First-principles data

Q: What does r2SCAN meta-GGA give for Al₂AgBa₂ (No. 15)?
A: The nearest neighbours (Ag–Al) is 2.62 Å and the nearest neighbours (Ba–Ag) is 3.53 Å.

Q: What does r²SCAN + spin-orbit coupling give for n-type conduction in TaCu₃Te₂Se₂ (No. 35) (remark: The undoped crystal's own electrons and holes change the coefficient by 10 μV/K or more up to 10¹⁸ per cm³ at 900 K, and the second set's often at heavier doping and lower temperature too. Those values hang on the gap, and on giving electrons and holes the same relaxation time. r2SCAN usually makes a gap too narrow. HSE06 gives these bands a gap of 1.73 eV)?
A: The Seebeck coefficient at 600 K (doping 1e+18 per cm³) is -692 μV/K, the Seebeck coefficient at 600 K (doping 1e+19 per cm³) is -494 μV/K, the Seebeck coefficient at 600 K (doping 1e+20 per cm³) is -298 μV/K and the Seebeck coefficient at 600 K (doping 1e+21 per cm³) is -115 μV/K.

Task: estimate the r²SCAN+rVV10 result for BiSb₂ (No. 8).
Answer: resistivity times mean free path along worst axis 353 ×10⁻¹⁶ Ω m²

Q: What does r2SCAN meta-GGA give for Ni₆FeV₂ (No. 12)?
A: The states at the Fermi level is 0.80 per eV per atom.

Q: What does r²SCAN with HSE06 band edges give for Cd/CdS(0001̄) (remark: this method failed a lab check: a barrier's change between two contacts on one III–V crystal; this method failed a lab check: a barrier's change between two nitrides or other such compounds on Si or Ge)?
A: The electron barrier is 0.434 eV and the hole barrier is 1.73 eV.

Task: estimate the r2SCAN meta-GGA result for Sn₂ClF₃ (No. 198).
Answer: highest phonon frequency 461 cm-1, highest longitudinal phonon frequency at gamma 461 cm-1, mean phonon frequency 184 cm-1, Debye temperature of the mean phonon frequency 353 K, widest phonon gap 44 cm-1 and zero point energy 34.2 meV/atom

Q: What does MACE-MPA-0 (machine-learned potential) give for molybdenum diarsenide (No. 12)?
A: The lowest optical phonon at the zone centre (negative if imaginary) is 132.6 cm⁻¹.

Q: What does r²SCAN+U give for Li3CrF6 (C2/c)?
A: The energy above hull is 0.0 meV/atom and the density is 3.08 g/cm³.

Task: estimate the r2SCAN meta-GGA result for MoCeBaN₄ (No. 11).
Answer: distance to the next valence band 0.26 eV

Q: What does r2SCAN meta-GGA give for a neutral N vacancy in LiBeN (P21/c) (N-rich)?
A: The formation energy is 5.15 eV.

Q: What does DD-r²SCANH with spin-orbit coupling give for Ti₄Tl₂O₉ (No. 12)?
A: The calculated band gap is 4.45 eV.

Q: What does HSE06 hybrid DFT give for Mo₂WBr₁₂ (No. 162)?
A: The calculated band gap is 1.29 eV.

Task: estimate the HSE06 hybrid DFT result for Rb3Ce2PaSe6 (C2/m).
Answer: calculated band gap 0.00 eV

Q: What does HSE06 hybrid DFT give for Cu substituting for Ni (next to 4 B, 6 Co, 1 Fe and 4 Ni) in FeCo4Ni3B4 (Amm2) (1 in 9)?
A: The largest spin moment on one atom is 2.948 μB.

Task: estimate the r²SCAN+rVV10 result for AlCu₂Te₃ (No. 9).
Answer: electrons per atom (filled shells, Cu 3d) 9.8, band centre from the Fermi level (filled shells, Cu 3d) -2.42 eV, electrons per atom (filled shells, Al 3p) 1.8, electrons per atom (filled shells, Te 5s) 1.7, band centre from the Fermi level (filled shells, Te 5s) -11.49 eV and electrons per atom (filled shells, Te 5p) 4.5

Task: estimate the r2SCAN meta-GGA result for La₃NS₃ (No. 62).
Answer: mean on site force constant (La) 139 N/m, mean on site force constant (N) 137 N/m and mean on site force constant (S) 84 N/m

Task: estimate the r²SCAN+rVV10 result for glassy Si–Sr–O–N (38 at.% Si, 2.9 at.% Sr, 19.5 at.% O and 39.6 at.% N) (remark: a learned potential made the glass).
Answer: electronic dielectric constant 3.52 and static dielectric constant 7.81

Q: What does r2SCAN meta-GGA give for Ca2Rh3CuSn4 (P-4m2)?
A: The mean Bader basin volume (Ca) is 14.8 Å³, the mean Bader basin volume (Rh) is 24.6 Å³, the mean Bader basin volume (Cu) is 17.5 Å³ and the mean Bader basin volume (Sn) is 23.3 Å³.

Task: estimate the r²SCAN shifted to the HSE06 gap result for BaLa2O4 (Fd-3m).
Answer: refractive index at long wavelengths 1.90, electronic permittivity 3.60, refractive index at 589 nm 1.94, Abbe number 33, onset of direct absorption at 1 per μm 5.04 eV and calculated onset above band gap 0.20 eV

Task: estimate the r2SCAN meta-GGA result for Au₂NbTa (No. 51).
Answer: absorption of a small sphere in water (400 to 700 nm) 14 μm²/μm³ and absorption of a small sphere in water (700 to 1350 nm) 4.9 μm²/μm³

Task: estimate the r²SCAN + spin-orbit coupling result for Ce₂Cs₂O₅ (No. 12).
Answer: r2SCAN gap with the coupling 2.13 eV

Task: estimate the SevenNet-0 (machine-learned potential) result for ZnSr₃O (No. 221) (remark: without LO-TO splitting).
Answer: highest zone-center phonon frequency 195 cm⁻¹

Task: estimate the r²SCAN+rVV10 result for CdYKBr₆ (No. 163).
Answer: hole mass (in the ab plane) 4.7 m_e and hole mass (along c) 9.6 m_e

Q: What does r2SCAN meta-GGA give for rhodium monoboride (No. 62)?
A: The sunlight absorbed by an opaque piece is 43 %, the daylight through a 10 nm film is 15 %, the width of hyperbolic range is 0.00 eV and the mean interband ε2 from 800 to 2500 nm is 24.

Task: estimate the r²SCAN+rVV10 result for glassy C:H (88 at.% C and 12 at.% H, density 3.036 g/cm³) (remark: a learned potential made the glass; the glass is under strong stress; this method failed its lab check; its conductivities tend to be low).
Answer: Allen-Feldman thermal conductivity (600 K) 3.74 W/(m K)

Q: What does vdW-DF3-opt2 give for IrPtW₂ (No. 38)?
A: The density of states within about 0.2 eV of the Fermi level is 0.755 states/eV per atom.

Q: What does r²SCAN+U give for Ni₃Zn₂O₈ (No. 212) (temperature: 300)?
A: The lattice thermal conductivity in its best direction at 300 K by the Boltzmann equation in r2SCAN+U is 10.02 W/(m K), the mean lattice thermal conductivity with one isotope of each element at 300 K by the Boltzmann equation in r2SCAN+U is 10.14 W/(m K), the share of the heat-carrying phonons' scattering that is by four-phonon collisions at 300 K by the Boltzmann equation in r2SCAN+U is 4.8 %, the free path beyond which half of the heat is carried at 300 K by the Boltzmann equation in r2SCAN+U is 124.9 nm, the lattice thermal conductivity along a at 300 K by the Boltzmann equation in r2SCAN+U is 10.02 W/(m K) and the lattice thermal conductivity along b at 300 K by the Boltzmann equation in r2SCAN+U is 10.02 W/(m K).

Task: estimate the r2SCAN meta-GGA result for Ag₃Cd₂ (No. 71) (-3% uniaxial deformation along [001]).
Answer: density of states within about 0.2 eV of the Fermi level 0.267 states/eV per atom, energy relative to the unstrained cell 4.244 meV/atom and uniaxial stress, positive in tension -2.510 GPa

Q: What does HSE06+BSE give for Gd2CN2O2 (P-3m1) (on the lattice of Nd2CN2O2) (remark: doubtful)?
A: The binding energy of the lowest direct exciton is 0.810 eV, the energy of the lowest bright exciton is 4.397 eV and the refractive index at 589 nm with excitons is 2.029.

Task: estimate the r2SCAN meta-GGA result for barium disulfide (No. 15).
Answer: shear modulus 14 GPa and Young's modulus 38 GPa

Q: What does r2SCAN meta-GGA give for ZrSc₂La (No. 160)?
A: The site moments (La) is 0.05 μB.

Task: estimate the HSE06 hybrid DFT result for LiK₂Sb₃O₉ (No. 201).
Answer: calculated band gap 4.02 eV